Computed values

| Crystal | Symmetry | Case | Theory | Remark | Defect formation energy with E<sub>F</sub> halfway between the VBM and CBM [eV] |
|---|---|---|---|---|---|
| Y<sub>4</sub>GeTe<sub>4</sub> | C2/m, monoclinic | Mn substituting for Y, Wyckoff position 4i (0.41, 0, 0.09), at the chemical potential limit that most favours the defect | r²SCAN+rVV10 with HSE06 band edges | - | 1.44 |
| Ti<sub>2</sub>In<sub>2</sub>O<sub>7</sub> | C2/m, monoclinic | Co substituting for In, under the most favorable growth conditions for the defect | r²SCAN with HSE06 band edges | further charges may be stable | 1.26 |
| ScKO<sub>2</sub> | R-3m, rhombohedral | Fe substituting for Sc, under the most favorable growth conditions for the defect | r²SCAN with HSE06 band edges | - | 0.95 |
| SbS<sub>2</sub> | C2/m, monoclinic | Sb monovacancy, Wyckoff position 4i (0.12, 0, 0.41), at the chemical potential limit that most favours the defect | r²SCAN+rVV10 with HSE06 band edges | - | 1.16 |
| skutterudite CoAs<sub>3</sub> | - | O substituting for As, under the most favorable growth conditions for the defect | r²SCAN with HSE06 band edges | further charges may be stable | 2.02 |
| Cs<sub>2</sub>GeCl<sub>6</sub> | Fm-3m, cubic | interstitial Cl, under the most favorable growth conditions for the defect | r²SCAN+rVV10 with HSE06 band edges | - | 2.19 |
| AlSr<sub>3</sub>As<sub>3</sub> | Cmce, orthorhombic | Mg substituting for Al, under the most favorable growth conditions for the defect | r²SCAN+rVV10 with HSE06 band edges | further charges may be stable | 0.34 |
| MgSc2S4 | Fd-3m | Mg vacancy, in the growth that favours it most | r²SCAN with HSE06 band edges | - | 1.11 |
| SnZnLi<sub>2</sub>Se<sub>4</sub> | Pc, monoclinic | Li monovacancy, lattice site 2a (0.25 0.34 0.76), growth environment most favourable for its incorporation | r²SCAN with HSE06 band edges | further charges may be stable | 0.54 |
| DyPS4 | I41/acd | F on S's site, site 32g at 0.09 0.11 0.0, in the growth that favours it most | r²SCAN with HSE06 band edges | - | 1.37 |
| tetragonal CdP<sub>2</sub> | - | C substituting for P, 8b position, fractional coordinates 0.02, 0.02, 0.63, optimal growth conditions for forming the defect | r²SCAN with HSE06 band edges | - | 2.14 |
| CdK<sub>2</sub>O<sub>2</sub> | Pbcn, orthorhombic | In substituting for Cd, under the most favorable growth conditions for the defect | r²SCAN with HSE06 band edges | further charges may be stable | -0.36 |